Rb2CdU2Se6 in C2/m was studied in r²SCAN+rVV10, where its mean Bader basin volume (Rb) equals 29.2 Å³, its mean Bader basin volume (Cd) equals 18.8 Å³, its mean Bader basin volume (U) equals 20.7 Å³ and its mean Bader basin volume (Se) equals 37.2 Å³.
ZrTi2Al3 in Cmmm was studied in r²SCAN, where its mean Bader basin volume (Zr) equals 17.4 Å³, its mean Bader basin volume (Ti) equals 13.2 Å³ and its mean Bader basin volume (Al) equals 19.9 Å³.
Na3N in P6/mmm was studied in r²SCAN, where its mean Bader basin volume (Na) equals 12.6 Å³ and its mean Bader basin volume (N) equals 41.7 Å³.
Na2C3O2 in C2/c was studied in r²SCAN, where its mean Bader basin volume (Na) equals 9.0 Å³, its mean Bader basin volume (C) equals 13.7 Å³ and its mean Bader basin volume (O) equals 17.1 Å³.
LaZnIn2 in Cmcm was studied in r²SCAN, where its mean Bader basin volume (La) equals 24.7 Å³, its mean Bader basin volume (Zn) equals 20.2 Å³ and its mean Bader basin volume (In) equals 27.2 Å³.
MgGeSb2 in I-42d was studied in r²SCAN+rVV10, where its mean Bader basin volume (Mg) equals 8.2 Å³, its mean Bader basin volume (Ge) equals 24.5 Å³ and its mean Bader basin volume (Sb) equals 45.7 Å³.
Sc2HfAl6 in P6/mmm was studied in r²SCAN, where its mean Bader basin volume (Sc) equals 12.1 Å³, its mean Bader basin volume (Hf) equals 16.9 Å³ and its mean Bader basin volume (Al) equals 20.0 Å³.
Within r²SCAN, Hf2Pt9Ge in P4/mmm is found to have a mean Bader basin volume (Hf) of 11.2 Å³, a mean Bader basin volume (Pt) of 17.2 Å³ and a mean Bader basin volume (Ge) of 12.6 Å³.
Within r²SCAN, CaTiN2 in R-3m is found to have a mean Bader basin volume (Ca) of 11.0 Å³, a mean Bader basin volume (Ti) of 7.7 Å³ and a mean Bader basin volume (N) of 13.7 Å³.
C26H20N2S6 in P-1 was studied in r²SCAN+rVV10, where its mean Bader basin volume (C) equals 9.9 Å³, its mean Bader basin volume (H) equals 6.7 Å³, its mean Bader basin volume (N) equals 10.4 Å³ and its mean Bader basin volume (S) equals 27.4 Å³.
Ni4Zn3 in R-3 was studied in r²SCAN, where its mean Bader basin volume (Ni) equals 11.7 Å³ and its mean Bader basin volume (Zn) equals 10.9 Å³.
MoSi2-type Au2Al was studied in r²SCAN, where its mean Bader basin volume (Au) equals 21.3 Å³ and its mean Bader basin volume (Al) equals 6.5 Å³.
Within r²SCAN+rVV10, La4IrSe2S in P2/m is found to have a mean Bader basin volume (La) of 22.6 Å³, a mean Bader basin volume (Ir) of 34.0 Å³, a mean Bader basin volume (Se) of 33.3 Å³ and a mean Bader basin volume (S) of 28.7 Å³.
Within r²SCAN, Ba2InGaO5 in Imma is found to have a mean Bader basin volume (Ba) of 23.5 Å³, a mean Bader basin volume (In) of 11.5 Å³, a mean Bader basin volume (Ga) of 9.2 Å³ and a mean Bader basin volume (O) of 14.8 Å³.
Ca3InSn2 in P4/mmm was studied in r²SCAN, where its mean Bader basin volume (Ca) equals 15.3 Å³, its mean Bader basin volume (In) equals 39.2 Å³ and its mean Bader basin volume (Sn) equals 42.6 Å³.
WNi4Cu in C2/m was studied in r²SCAN, where its mean Bader basin volume (W) equals 13.7 Å³, its mean Bader basin volume (Ni) equals 11.0 Å³ and its mean Bader basin volume (Cu) equals 10.7 Å³.
Within r²SCAN, pseudowollastonite (CaSiO3) in C2/c is found to have a mean Bader basin volume (Ca) of 12.0 Å³, a mean Bader basin volume (Si) of 2.9 Å³ and a mean Bader basin volume (O) of 17.0 Å³.
Within r²SCAN, TiZn3 in P63/mmc is found to have a mean Bader basin volume (Ti) of 11.1 Å³ and a mean Bader basin volume (Zn) of 15.5 Å³.
Within r²SCAN+rVV10, C15H16N2O4S in P-1 is found to have a mean Bader basin volume (C) of 8.7 Å³, a mean Bader basin volume (H) of 6.2 Å³, a mean Bader basin volume (O) of 16.4 Å³, a mean Bader basin volume (N) of 11.3 Å³ and a mean Bader basin volume (S) of 30.2 Å³.
C12H12N2O2S in P-1 was studied in r²SCAN+rVV10, where its mean Bader basin volume (C) equals 8.9 Å³, its mean Bader basin volume (H) equals 6.0 Å³, its mean Bader basin volume (O) equals 17.4 Å³, its mean Bader basin volume (N) equals 13.1 Å³ and its mean Bader basin volume (S) equals 28.9 Å³.
SrSnO3 in R-3 was studied in r²SCAN, where its mean Bader basin volume (Sr) equals 16.9 Å³, its mean Bader basin volume (Sn) equals 10.5 Å³ and its mean Bader basin volume (O) equals 15.4 Å³.
Cs2TaI4Br2 in C2/m was studied in r²SCAN+rVV10, where its mean Bader basin volume (Cs) equals 38.3 Å³, its mean Bader basin volume (Ta) equals 14.9 Å³, its mean Bader basin volume (I) equals 47.5 Å³ and its mean Bader basin volume (Br) equals 37.7 Å³.
Fr2RaP2O6 in R-3m was studied in r²SCAN, where its mean Bader basin volume (Fr) equals 38.4 Å³, its mean Bader basin volume (Ra) equals 28.5 Å³, its mean Bader basin volume (P) equals 5.5 Å³ and its mean Bader basin volume (O) equals 17.9 Å³.
Na2PdH2 in I4/mmm was studied in r²SCAN, where its mean Bader basin volume (Na) equals 9.4 Å³, its mean Bader basin volume (Pd) equals 27.0 Å³ and its mean Bader basin volume (H) equals 12.3 Å³.